{"formula": "monoclinic Ga2Al4N5As", "sg": "Cm, No. 8", "case": "S-on-N substitution (site 2 of 5), 1/10 substitution", "xc": "LDA", "remark": "doubtful: it includes the strain energy of another functional's geometry", "substitution energy [eV]": 1.37}
{"formula": "rhombohedral Zn3FeCr8S16", "sg": "R3m, No. 160", "case": "calculated at 600 K", "xc": "r2SCAN", "frequency ω at which the normalized cumulative κ_L reaches 50% [cm-1]": 67, "frequency ω at which the normalized cumulative κ_L reaches 90% [cm-1]": 139}
{"formula": "monoclinic Rh8Pt2Sn", "sg": "C2/m, No. 12", "xc": "HSE06", "calculated electronic band gap [eV]": 0.00}
{"formula": "orthorhombic Na3GaAs2", "sg": "Ibam, No. 72", "xc": "r²SCAN+rVV10", "effective mass of electrons [m_e]": 0.58}
{"formula": "Sr2Ag3InSn4", "sg": "P-4m2", "xc": "r2SCAN", "abs(C_Q) for In [MHz]": 106, "position of the highest-frequency peak in the indium NQR spectrum [MHz]": 17.7}
{"formula": "Y2HfP3", "sg": "P-3m1", "xc": "BEEF-vdW", "(ρλ)_c [10⁻¹⁶ Ω m²]": 38.70}
{"formula": "CrPSe4", "sg": "C2/m", "xc": "r²SCAN+rVV10 shifted to the HSE06 gap", "refractive index at 589 nm for light polarized along c": 2.96, "b-axis refractive index at 589 nm": 3.88, "n_a(589 nm)": 4.00}
{"formula": "rhombohedral iridium(IV) selenide", "sg": "R-3m, No. 166", "xc": "MN12-L", "Fermi velocity averaged over the Fermi surface [10⁵ m/s]": 2.982}